DFT results

[r2SCAN + SOC] ZnGa2Te3S in P1: intrinsic thermopower at 900 K = -336 uV/K